Computed values

1. AlB3P4 (P-43m): GFN1-xTB (tight binding) cell volume 114.7 Å³, number of formula units Z 1